{"compound": "LaSn4", "space_group": "#74", "method": "r2SCAN meta-GGA", "V/N [Å3/atom]": 28.1}
{"compound": "Ba6PdSe5", "space_group": "#12", "method": "r2SCAN+rVV10", "energy above the convex hull [meV atom⁻¹]": 41, "atomisation energy per atom [eV/atom]": 4.66, "ρ_calc [g/cc]": 5.14}
{"compound": "BaRuI6", "space_group": "#2", "method": "r2SCAN meta-GGA", "calculated direct gap E_g^dir [eV]": 0.55}
{"compound": "Li2AgNbS4", "space_group": "#31", "method": "r2SCAN meta-GGA", "n-type DOS effective mass [m0]": 5.8, "effective DOS N_c (T = 300 K) [cm⁻³]": 3.5e+20, "energy separation to the next conduction band [eV]": 0.00, "hole effective mass m_h* [m0]": 3.4, "effective hole mass for density of states calculations [m0]": 3.1, "effective density of states in the valence band at room temperature [cm⁻³]": 1.4e+20}
{"compound": "CsCaBiBr6", "space_group": "#163", "method": "DD-RSH-CAM", "calculated bandgap energy [eV]": 6.00}
{"compound": "NbPd2", "space_group": "#71", "system": "neutral missing niobium atom, Nb-rich", "method": "r2SCAN meta-GGA", "energy of formation with atoms fixed at their unrelaxed positions [eV]": 2.91, "total magnetic moment change ΔM [μB]": 0.0}
{"compound": "SrTiRh", "space_group": "P4/nmm", "method": "r2SCAN meta-GGA", "elastic shear modulus [GPa]": 12.3, "elastic modulus (E) [GPa]": 32.2, "Poisson ratio": 0.31, "ρ_calc [g/cc]": 5.00, "bulk modulus B [GPa]": 17.4, "universal anisotropy index A^U": 4.7}
{"compound": "Ni10SnSiSe4", "space_group": "#65", "method": "r2SCAN+rVV10", "ρ_calc [g/cc]": 7.449, "nearest-neighbor distance averaged over all atoms [Å]": 2.368, "unit-cell parameter a [Å]": 5.123, "unit cell dimension b [Å]": 17.83, "lattice constant c [Å]": 5.123, "average nearest-neighbor distance around Sn (CN = 12) [Å]": 2.561}
{"compound": "Fe4Al3", "space_group": "#139", "method": "r2SCAN meta-GGA", "relative change in magnetic moment per unit volumetric strain, (dM/M)/(dV/V)": 0.65, "bulk modulus B [GPa]": 140}
{"compound": "YSn2", "space_group": "#63", "method": "PBEsol+SOC", "temperature coefficient of resistance (TCR) at room temperature [% per K]": 0.35, "ρ(77 K) [μΩ·cm]": 4.0, "electrical resistivity ρ at room temperature of a 8 nm wire oriented along the most favourable of the three axes [μΩ·cm]": 30, "current-weighted average electron MFP ⟨ℓ⟩ at room temperature [nm]": 8.0, "Drude scattering time τ at room temperature [fs]": 9.8, "κ_e (Wiedemann–Franz, 300 K) [W/(m K)]": 36}
{"compound": "InSbF6", "space_group": "#12", "method": "HSE06 hybrid DFT", "remark": "doubtful: the cell may not be fully relaxed", "calculated bandgap energy [eV]": 4.14}
{"compound": "VNiAl2", "space_group": "#123", "method": "r2SCAN meta-GGA", "average V Bader charge [e]": 0.18, "average Ni Bader charge [e]": -1.62, "average Al Bader charge [e]": 0.72}
{"compound": "BaPtZn3", "space_group": "#63", "method": "r2SCAN meta-GGA", "ε_2^inter(3 eV)": 6.7, "ε_2^inter(5 eV)": 5.4}
{"compound": "EuNi2Ga3", "space_group": "Cmcm", "system": "151Eu Mössbauer spectrum", "method": "r2SCAN meta-GGA", "Eu Mössbauer isomer shift with respect to EuF3 [mm/s]": -8.8, "Eu quadrupole coupling constant [mm/s]": -13.83, "electric field gradient (EFG) V_zz at europium nuclei [×10²¹ V/m²]": -11.0, "EFG asymmetry parameter η at the Eu site": 0.40}
{"compound": "Sc5Sn3 on Si(001)", "method": "r2SCAN with HSE06 band edges", "remark": "this method failed its lab check", "n-type barrier height [eV]": 0.09, "p-type barrier height [eV]": 1.03}
{"compound": "Cu5Si", "space_group": "#189", "system": "(0001) slab, top layer Cu2Si, then 3 Cu and, on the other side, top layer 3 Cu, then Cu2Si", "method": "r2SCAN meta-GGA", "mean surface excess energy per unit area [J/m^2]": 1.41, "half the trace of the mean surface stress tensor (tensile positive) [N/m]": 3.1}